Computed values

1. KGd3O2NBr3 (Fmmm): hybrid DFT (HSE06) computed minimum vertical gap between the valence and conduction bands 2.79 eV, computed band-gap energy (incl. SOC) 2.78 eV
2. Cs4OCl2 (C2/m): hybrid DFT (HSE06) computed minimum vertical gap between the valence and conduction bands 3.13 eV, computed band-gap energy (incl. SOC) 2.88 eV
3. Gd3FeAlS7 (P63): hybrid DFT (HSE06) computed minimum vertical gap between the valence and conduction bands 2.69 eV
4. C6H8N2O4 (P21/c): r²SCAN+rVV10 computed minimum vertical gap between the valence and conduction bands 2.12 eV
5. Na3Li3CoBr8 (R-3m): hybrid DFT (HSE06) computed minimum vertical gap between the valence and conduction bands 3.90 eV
6. Ba2BiO4 (P1): GW (G0W0@HSE06) computed minimum vertical gap between the valence and conduction bands 1.57 eV, spectral weight of the quasiparticle peak at the VBM 0.76, quasi-particle pole strength at the conduction band bottom 0.75, computed band-gap energy (incl. SOC) 0.87 eV, computed lowest direct bandgap including spin-orbit interaction 1.55 eV
7. CsVOF4 (cesium oxotetrafluorovanadate(V)) (Pnma): hybrid DFT (HSE06) computed minimum vertical gap between the valence and conduction bands 5.51 eV, computed band-gap energy (incl. SOC) 5.51 eV
8. cadmium silicon phosphide chalcopyrite: hybrid DFT (HSE06) computed minimum vertical gap between the valence and conduction bands 2.02 eV, density 3.96 g cm⁻³, signed distance to the hull of all other phases (positive above) -102 meV per atom [lab value: smallest direct gap 2.71 eV (300 K, reflectance spectra), density 3.97 g/cm³ (chalcopyrite, pycnometric)]
9. LiCrSnF6 (P312): hybrid DFT (HSE06) computed minimum vertical gap between the valence and conduction bands 4.68 eV, computed band-gap energy (incl. SOC) 4.28 eV
10. MnCrTiO6 (P42nm): hybrid DFT (HSE06) computed minimum vertical gap between the valence and conduction bands 1.81 eV
11. Si(PO4)(OH) (C2/c): hybrid DFT (HSE06) computed minimum vertical gap between the valence and conduction bands 8.00 eV, computed band-gap energy (incl. SOC) 7.91 eV
12. K3NbO(HF2)F5 (C2/c): DFT (r2SCAN) computed minimum vertical gap between the valence and conduction bands 4.90 eV